compound; symmetry; functional; result
vanadium gallium silicide V12Ga3Si; Pmmm, #47; r2SCAN; "average V Bader charge 0.42 e; average Ga Bader charge -1.20 e; average Si Bader charge -1.48 e"
BaRh3BAs; Cmcm; r2SCAN; "average Ba Bader charge 1.21 e; average Rh Bader charge -0.38 e; average B Bader charge 0.12 e; average As Bader charge -0.20 e"
ScAuAl intermetallic; P-62m, #189; r2SCAN; "average Sc Bader charge 1.63 e; average Au Bader charge -2.98 e; average Al Bader charge 1.35 e"